Ce3Pb2Sn5 in Cmmm
functional: DFT (r2SCAN)
electrons per atom (filled shells, Ce 5d): 2.3
band centre from the Fermi level (filled shells, Ce 5d): -2.36 eV
electrons per atom (filled shells, Ce 4f): 1.2
band centre from the Fermi level (filled shells, Ce 4f): -0.39 eV
electrons per atom (filled shells, Pb 6s): 1.6
band centre from the Fermi level (filled shells, Pb 6s): -8.55 eV

Ca2Ir5InB2 in P4/mbm
functional: DFT (r2SCAN)
electrons per atom (filled shells, Ir 5d): 8.1
band centre from the Fermi level (filled shells, Ir 5d): -2.79 eV
electrons per atom (filled shells, In 5s): 1.1
band centre from the Fermi level (filled shells, In 5s): -6.68 eV
electrons per atom (filled shells, In 5p): 2.5
band centre from the Fermi level (filled shells, In 5p): -3.52 eV

Ra2Ru7O18 in P-1
functional: DFT (r2SCAN)
electrons per atom (filled shells, Ru 4d): 5.8
band centre from the valence band top (filled shells, Ru 4d): -4.10 eV
electrons per atom (filled shells, O 2p): 4.8
band centre from the valence band top (filled shells, O 2p): -4.26 eV

FeAl2Br8 in C2/m
functional: r²SCAN+U+rVV10
electrons per atom (filled shells, Fe 3d): 6.2
band centre from the valence band top (filled shells, Fe 3d): -3.45 eV
electrons per atom (filled shells, Al 3p): 1.6
electrons per atom (filled shells, Br 4p): 5.4
band centre from the valence band top (filled shells, Br 4p): -1.65 eV

CaLa4Y2 in R-3m
functional: DFT (r2SCAN)
electrons per atom (filled shells, La 5d): 2.4
band centre from the Fermi level (filled shells, La 5d): -0.94 eV
electrons per atom (filled shells, La 4f): 0.1
band centre from the Fermi level (filled shells, La 4f): -0.64 eV
electrons per atom (filled shells, Y 4d): 1.9
band centre from the Fermi level (filled shells, Y 4d): -0.86 eV

Ti5Si3 in I4/mcm
functional: DFT (r2SCAN)
electrons per atom (filled shells, Ti 3d): 3.0
band centre from the Fermi level (filled shells, Ti 3d): -1.48 eV
electrons per atom (filled shells, Si 3p): 3.2
band centre from the Fermi level (filled shells, Si 3p): -3.09 eV

NiAg3Au12 in P4/mmm
functional: DFT (r2SCAN)
electrons per atom (filled shells, Ni 3d): 9.0
band centre from the Fermi level (filled shells, Ni 3d): -0.88 eV
electrons per atom (filled shells, Ag 4d): 9.9
band centre from the Fermi level (filled shells, Ag 4d): -4.56 eV
electrons per atom (filled shells, Au 5d): 9.8
band centre from the Fermi level (filled shells, Au 5d): -4.34 eV

CaMgIn3 in I-4m2
functional: DFT (r2SCAN)
electrons per atom (filled shells, In 5s): 1.2
band centre from the Fermi level (filled shells, In 5s): -6.23 eV
electrons per atom (filled shells, In 5p): 2.7
band centre from the Fermi level (filled shells, In 5p): -2.76 eV